## pyrochlore Lu2Pt2O7, -1.2% (111) biaxial strain
HSE06 hybrid DFT results
strong optical absorption onset E_onset at 10 μm⁻¹: 4.545 eV
R at 589 nm: 17.67 %
refractive index at 589 nm: 2.451
extinction coefficient k at 589 nm: 0.000
refractive index at 193 nm: 1.946
extinction coefficient k at 193 nm: 1.538

## monoclinic BaGeAs2O8 (C2/m), +1.6% (001) biaxial strain
HSE12 results
strong optical absorption onset E_onset at 10 μm⁻¹: 6.577 eV
R at 589 nm: 7.009 %
refractive index at 589 nm: 1.720
extinction coefficient k at 589 nm: 0.000
refractive index at 193 nm: 2.067
extinction coefficient k at 193 nm: 0.084

## rhombohedral TlRbSn2O3 (R-3m), in the unit cell of CsRbSn2O3
DD-PBE0 results
strong optical absorption onset E_onset at 10 μm⁻¹: 2.423 eV
R at 589 nm: 21.56 %
refractive index at 589 nm: 2.734
extinction coefficient k at 589 nm: 0.000
refractive index at 193 nm: 1.580
extinction coefficient k at 193 nm: 1.130

## rhombohedral NaLiHfTeO6 (R3)
DFT (PBEsol) results
strong optical absorption onset E_onset at 10 μm⁻¹: 3.821 eV
R at 589 nm: 11.76 %
refractive index at 589 nm: 2.044
extinction coefficient k at 589 nm: 0.000
refractive index at 193 nm: 2.516
extinction coefficient k at 193 nm: 0.401

## trigonal Cd5BeSSe5 (P3m1)
r2SCAN meta-GGA results
strong optical absorption onset E_onset at 10 μm⁻¹: 3.056 eV
R at 589 nm: 20.90 %
refractive index at 589 nm: 2.668
extinction coefficient k at 589 nm: 0.198
refractive index at 193 nm: 2.419
extinction coefficient k at 193 nm: 1.696

## B20 RuGe (P213), +1.5% uniaxial strain along [001], other dimensions held
r²SCAN0 results
remark: doubtful
strong optical absorption onset E_onset at 10 μm⁻¹: 1.424 eV
R at 589 nm: 47.08 %
refractive index at 589 nm: 4.941
extinction coefficient k at 589 nm: 1.431
refractive index at 193 nm: 2.727
extinction coefficient k at 193 nm: 2.213

## rhombohedral Mg2LaTaO6 (R-3), external pressure of 7.5 GPa
DFT (PBEsol) results
strong optical absorption onset E_onset at 10 μm⁻¹: 4.547 eV
R at 589 nm: 14.17 %
refractive index at 589 nm: 2.208
extinction coefficient k at 589 nm: 0.000
refractive index at 193 nm: 2.219
extinction coefficient k at 193 nm: 1.222